Compound; Symmetry; Method; Result
LuCo₃B₂; P6/mmm; DFT-r2SCAN; "volume of the unit cell (Z = 1) 62.82 Å³; volume per atom 10.47 Å³"
CaBi₂O₄; P4₂/mbc; r2SCAN+rVV10; "unit cell volume (28 atoms) 529.5 Å³; volume per atom 18.91 Å³"
BN; P-6m2; DFT (LDA); "cell volume 33.76 Å³; number of formula units Z 2"
WTaSe₃Te; P3m1; PBE+D3(BJ); "unit cell volume 129.5 Å³; number of formula units Z 1"
PbSnS₂; Pmm2; MACE-MPA-0 (machine-learned potential); cell volume V (Z = 1) 106.3 Å³
Cs₄H₃Br; Pmmm; PET-MAD-S 1.6 (machine-learned potential); "unit-cell volume (8 atoms) 304.7 Å³; volume per atom 38.09 Å³"
Sr₂Ca₂Sb₂Se; I4/mmm; MS1; "volume of the conventional unit cell 499.1 Å³; number of formula units Z 2; volume per atom 35.65 Å³"
LiAu₂Sn; Fm-3m; vdW-DF-cx; unit cell volume (Z = 4) 287.9 Å³
Hf₃Nb₃Ir₂; Pmm2; r2SCAN-L; "volume of the unit cell 145.1 Å³; number of formula units Z 1"
Pd₃Hg; P6₃/mmc; PET-OMAD-S (machine-learned potential); "cell volume 125.5 Å³; number of atoms in the cell 8"
AgLiClBr; P3m1; PET-OMAD-S (machine-learned potential); "cell volume V 98.91 Å³; number of formula units Z 1; volume per atom 24.73 Å³"
Pd5Cu; P-6m2; DFT-PBEsol; unit-cell volume (Z = 1) 84.83 Å³